First-principles data

- ZnIn3Al3SnN8 in P1, N vacancy: a hydrogen-like model (on r²SCAN+rVV10's band mass) (remark: a hydrogen-like estimate) DD-RSH-CAM donor transition level below the conduction band minimum 0.02 eV